We ran r2SCAN meta-GGA on rhombohedral SrPdGe2 in R-3m, No. 166 and found that its energy above hull is 33 meV/atom, its cohesive energy is 4.07 eV/atom, its states at Fermi level is 0.27 per eV per atom, its unenhanced Sommerfeld coefficient is 2.52 mJ/(mol K²) and its density is 6.40 g/cm³. When Y2Zn3Al in Fmmm is calculated with r2SCAN meta-GGA, the energy above hull is 8 meV/atom, the cohesive energy is 3.19 eV/atom, the states at Fermi level is 0.53 per eV per atom, the unenhanced Sommerfeld coefficient is 7.56 mJ/(mol K²) and the density is 5.45 g/cm³. We ran r2SCAN meta-GGA on NaCrAsO in Pmma and found that its energy above hull is 266 meV/atom, its cohesive energy is 3.68 eV/atom, its states at Fermi level is 0.32 per eV per atom, its unenhanced Sommerfeld coefficient is 3.00 mJ/(mol K²) and its density is 4.06 g/cm³. We ran r2SCAN+rVV10 on monoclinic Ag2PbIrCl8 in P2/m, No. 10 and found that its energy above hull is 36 meV/atom, its cohesive energy is 3.15 eV/atom, its states at Fermi level is 0.52 per eV per atom, its unenhanced Sommerfeld coefficient is 14.8 mJ/(mol K²), its density is 5.17 g/cm³ and its formation energy with spin-orbit coupling is -0.840 eV/atom.